optB88-vdW predicts that CuSnF6 (space group I4/m) has a maximum site-projected spin moment of 0.730 μB.
DFT (PBEsol) gives the (10-11) face of NaMnCl3 (sodium manganese trichloride) (space group R-3, rhombohedral) (5.4 Å thick) (remark: doubtful: the result may have an error that comes from the set-up or the analysis) a maximum site-projected spin moment of 4.303 μB.
r2SCAN meta-GGA gives PdMnO4 (space group P21/c, monoclinic) a maximum site-projected spin moment of 2.519 μB.
GAM gives Re2Nb2Se5Te3 (space group P3m1, trigonal) (with the lattice vectors of Pt2Re2Se5Te3) (remark: doubtful) a maximum site-projected spin moment of 0.468 μB.
DFT-LDA predicts that a (001)-cut slab of BiRuPb2O6 (thickness: approx. 8 Å, indexing: ordered cell, substitution: Ba for outermost Pb) has a maximum site-projected spin moment of 1.669 μB.
DFT (PBEsol) predicts that PrSCl (space group P4/nmm) has a maximum site-projected spin moment of 1.923 μB.
r2SCAN meta-GGA gives OsRb4O4 (space group C2/m, monoclinic) a maximum site-projected spin moment of 1.359 μB.
optB88-vdW+U predicts that hexagonal gadolinium oxide has a maximum site-projected spin moment of 6.837 μB.